Formula & Space group & Case & Functional & Remark & Result \\
\hline
MgNb$_4$VO$_{12}$ & P1, #1 & - & r²SCAN+U & - & mean Mg Bader volume 4.7 Å^3; mean Nb Bader volume 9.3 Å^3; mean V Bader volume 9.5 Å^3; mean O Bader volume 14.1 Å^3 \\
DyMoO$_4$Cl(001) slab & C2/m, #12 & O-terminated, with Mo beneath, from the bulk band edges & HSE06 & 4f levels left out & surface ionization potential 8.78 eV \\
Fe$_3$AlO$_6$ & R3, #146 & - & r2SCAN & - & enthalpy of formation -2.06 eV atom⁻¹ \\
Hf$_2$RhIn & P4/mmm, #123 & - & r2SCAN & - & average volume per atom 19.3 Å³/atom \\
Ac2C2I & C2/c & - & r²SCAN+rVV10 & - & minimum C–C interatomic distance 1.36 Å; shortest Ac–C bond length 2.52 Å; shortest Ac–I bond length 3.57 Å \\
Rb$_2$Tm$_2$ZrS$_6$ & C2/m, #12 & - & r²SCAN+rVV10 shifted to the HSE06 gap & - & refractive index n for 589 nm light polarised normal to (001) 2.22; n$_a$(589 nm) 2.44; RI at 589 nm (along b) 2.44 \\
AgSbO(SeO$_3$)$_2$ & Cmcm, #63 & - & r²SCAN+rVV10 & - & m$_e$* 1.40 m₀ \\
BiCoPtO6 & P-31c & - & r²SCAN+U & - & D(E$_F$) 0.31 per eV per atom \\